Calculated properties

| compound | symmetry | case | theory | result |
|---|---|---|---|---|
| trigonal BaCd2P2 | P-3m1 | temperature: 300 | Boltzmann equation in PET-OMat, on a structure that the potential relaxed and DFT didn't | average lattice thermal conductivity at 300 K from the Boltzmann transport equation with a machine-learned potential 3.55 W/m·K; lattice thermal conductivity (LTC) along the highest-LTC direction, MLFF-based BTE, 300 K 3.76 W/m·K; LTC in the most thermally resistive direction at 300 K from the phonon Boltzmann equation with MLIP force constants 3.13 W/m·K; lattice thermal conductivity anisotropy ratio κ_max/κ_min at 300 K (BTE, machine-learned potential) 1.20; κ_L,avg (300 K, isotopically pure, BTE, MLIP) 3.64 W/m·K; average phonon broadening relative to mode frequency at 300 K from the BTE with a machine-learning force field 1.8 % |
| Th2N2ClF | R3m | temperature: 300 | Boltzmann equation in PET-MAD, on a structure that the potential relaxed and DFT didn't | average lattice thermal conductivity at 300 K from the Boltzmann transport equation with a machine-learned potential 6.18 W/m·K; κ_L,avg (300 K, isotopically pure, BTE, MLIP) 6.19 W/m·K; average phonon broadening relative to mode frequency at 300 K from the BTE with a machine-learning force field 1.6 %; off-diagonal share of the lattice thermal conductivity at 300 K in an MLIP-based BTE calculation 1 %; fraction of the scattering of heat-carrying phonons arising from four-phonon (4ph) processes at 300 K in a Boltzmann transport calculation with a machine learning interatomic potential (MLIP) 4 %; phonon MFP at 50% of cumulative κ_L at 300 K from the Boltzmann transport equation with an MLIP 27.2 nm |